compound  space group  functional  total spin moment per formula unit [μB]
rhombohedral Ce3KRb4Se8  R-3m  r2SCAN+rVV10  1.00
orthorhombic Al3Mn4Mo2Ti3C6  Cmcm  DFT-PBEsol  0.00
tetragonal BaSeS2  P-42_1m  r2SCAN+rVV10  0.00
hexagonal dicobalt silicide  P-62m  DFT-PBEsol  1.63